Compound  Space group  Case  Theory  Lowest q = 0 optical phonon frequency ν_opt (minus sign if imaginary) [cm^-1]
CaCo2SiSb  I4mm, no. 107  +2.4% (001) biaxial strain  HSE06 hybrid DFT  162.8
MgPd3Pt2  P-3m1, no. 164  same cell size and shape as MgPd3Ag2  PET-OMat-S (machine-learned potential)  60.43